Computed values

Ga2 Ir2 Sc1 (I4/mmm) by GGA-PBEsol → lowest zone-center optical phonon frequency (negative if imaginary) 56.36 cm-1
HfV3C4 (Pmm2) by r²SCAN → lowest zone-center optical phonon frequency (negative if imaginary) 107.2 cm-1
As1 Ga1 In3 P1 Sb2 (Cm), (001) plane strained biaxially by -1.5%, remaining dimensions unchanged by GGA-PBEsol → lowest zone-center optical phonon frequency (negative if imaginary) 30.46 cm-1
CaMnF6 (R-3) by SevenNet-l3i5 (machine-learned potential) → lowest zone-center optical phonon frequency (negative if imaginary) 45.15 cm-1